| Crystal | Symmetry | Method | Result |
|---|---|---|---|
| NaVH4 | P-6, #174 | r2SCAN | volume of the unit cell (Z = 3) 149.4 Å³; volume per atom 8.300 Å³ |
| W3O6(BO3)2 | P31m, #157 | r2SCAN | volume of the unit cell (Z = 1) 242.6 Å³ |
| MoAl8 | I4/mmm, #139 | PET-OMat-S (machine-learned potential) | volume of the unit cell 287.6 Å³; number of formula units Z 2 |
| half-Heusler DyNiSb | - | PBEsol | volume of the unit cell (12 atoms) 246.7 Å³ |
| SiGe7 | P-43m | PBE | volume of the unit cell 188.9 Å³; number of formula units Z 1 |
| ThCr2Si2-type BaPd2As2 | I4/mmm, #139 | revPBE | volume of the unit cell (Z = 2) 226.0 Å³; volume per atom 22.60 Å³ |
| MgGa2S4 (magnesium thiogallate) | C2/c, #15 | r²SCAN+D3 | volume of the unit cell 1730 Å³; number of formula units Z 12 |
| RuRhGa2 | Fm-3m, #225 | PBEsol | volume of the unit cell (16 atoms) 213.6 Å³; volume per atom 13.35 Å³ |
| Ti2Se2STe | P3m1 | LDA | volume of the unit cell 125.2 Å³; number of formula units Z 1 |
| Ba3P3O10Cl | Pca21 | vdW-DF2 | volume of the unit cell (Z = 4) 1206 Å³ |
| TaNi | P4/nmm, #129 | EAM (force field) | volume of the unit cell 56.75 Å³; number of formula units Z 2 |
| Ti5Sn2N3 | R-3m | r2SCAN | volume of the unit cell (hexagonal axes, Z = 3) 399.0 Å³ |